| Crystal | Space group | Case | Method | Remark | Result |
|---|---|---|---|---|---|
| orthorhombic diselenium diiodide (Se2I2) | No. 41 | - | DFT-HSE06 | - | calculated bandgap 1.79 eV |
| trigonal BaMg2P2 | No. 164 | O-on-P substitution, in the growth that favours it most | r2SCAN+rVV10 with HSE06 band edges | - | defect formation enthalpy with the Fermi energy at midgap 1.48 eV |
| orthorhombic Ba2Mg5Ag5 | No. 47 | - | DFT-r2SCAN | - | (ρλ)_max (worst transport axis) 24.4 ×10⁻¹⁶ Ω m²; spin polarisation of the current -6 % |
| orthorhombic tantalum pentoxide (Ta2O5) | No. 65 | Cr-on-Ta substitution, 1 in 8 | WC | doubtful: it includes the strain energy of another functional's geometry | energy of substitution 4.77 eV |
| monoclinic AgCd3Br8 | No. 12 | - | r2SCAN+rVV10 | - | net spin moment 0.00 Bohr magnetons per atom |
| AgIrO3 | F-43m | - | DFT-r2SCAN | - | formation energy -0.61 eV/atom |
| trigonal Ti3Nb2W2N7 | No. 156 | - | DFT-PBEsol | - | second-order elastic constant C33 768.3 GPa; second-order elastic constant C44 200.8 GPa; isotropic Poisson ratio (VRH) 0.228 |
| tetragonal niobium tetrafluoride (NbF4) | No. 139 | - | GW (G0W0@r2SCAN) | - | calculated bandgap 3.21 eV |
| tetragonal CaRhCoP2 | No. 119 | - | DFT (LDA) | - | electronic density of states near the Fermi level (within about 0.2 eV) 0.747 states/eV per atom; spin polarization around the Fermi energy 3.50 %; largest on-site spin moment 0.477 μ_B |
| Mn4RhS8 | C2/m | - | DFT-r2SCAN | - | compression modulus 59 GPa |
| tetragonal Ni5RuPt4 | No. 123 | - | DFT-r2SCAN | - | unscreened free-carrier plasma energy ħω_p 5.72 eV; minimum unscreened plasma energy over polarizations 4.45 eV; energy of the lowest-lying plasmon 23.03 eV; −ε1/ε2 at 633 nm 0.84; solar energy absorption of an opaque layer 24 %; VLT (10 nm film) 17 % |
| monoclinic C14H16FeN2O6 | No. 14 | - | DFT-HSE06 | - | calculated lowest direct bandgap 2.64 eV |